Q: What does r²SCAN give for LaPt2Al2 (I4/mmm)?
A: The conventional cell volume is 197.0 Å³ and the number of formula units Z is 2.

Task: estimate the r²SCAN result for G-phase Sc6Ni16Si7.
Answer: conventional cell volume 1464 Å³, number of formula units Z 4 and volume per atom 12.62 Å³

Q: What does PET-OMat-S (machine-learned potential) give for Hf3W3Al2C4 (P3m1)?
A: The conventional cell volume (12 atoms) is 162.8 Å³ and the volume per atom is 13.57 Å³.

Q: What does CHGNet 0.3.0 (machine-learned potential) give for TaV3O8 (Cmmm)?
A: The conventional cell volume is 261.4 Å³ and the number of formula units Z is 2.